Q: What does DFT (PBEsol) give for HfZrB2 (space group Amm2)?
A: The unit-cell volume is 103.4 Å³, the number of formula units Z is 2 and the volume per atom is 12.93 Å³.

Q: What does vdW-DF-cx give for orthorhombic MgSn₂ZnO₄ (space group Imm2)?
A: The unit-cell volume is 270.3 Å³, the number of formula units Z is 2 and the volume per atom is 16.89 Å³.